[r2SCAN] EuPdTl2 in Cmcm: log moment slope with log volume = 0.04, hydrostatic bulk modulus = 54.1 GPa
[r2SCAN] hexagonal Sc3Mn3Ge2Si in P-62m, #189: log moment slope with log volume = 0.82, hydrostatic bulk modulus = 94.6 GPa
[r2SCAN] Fe3Ni7 in C2/m: log moment slope with log volume = 0.50, hydrostatic bulk modulus = 205 GPa
[r²SCAN+rVV10] Cu3O2(AsF6) in C2/m: log moment slope with log volume = 0.01, hydrostatic bulk modulus = 25.4 GPa
[r2SCAN] rhombohedral NaYbSe2 in R-3m, #166: log moment slope with log volume = -0.06, hydrostatic bulk modulus = 39.4 GPa
[r2SCAN] Ba4ScIr3O12 in R-3m: log moment slope with log volume = 1.32, hydrostatic bulk modulus = 127 GPa
[r2SCAN] Ba3Sr7In4 in C2/m: log moment slope with log volume = 2.70, hydrostatic bulk modulus = 13.8 GPa
[r²SCAN+rVV10] monoclinic Tb6Br7 in C2/m, #12 (remark: 4f moments left out): log moment slope with log volume = 0.54, hydrostatic bulk modulus = 30.9 GPa
[r2SCAN] orthorhombic Mg3NiRh2 in Cmmm, #65: log moment slope with log volume = 6.08, hydrostatic bulk modulus = 115 GPa
[r2SCAN] Ta2Co21B6 in Fm-3m: log moment slope with log volume = 1.57, hydrostatic bulk modulus = 246 GPa
[r²SCAN+rVV10] trigonal CrV2Se4S2 in P3m1, #156: log moment slope with log volume = 0.40, hydrostatic bulk modulus = 31.6 GPa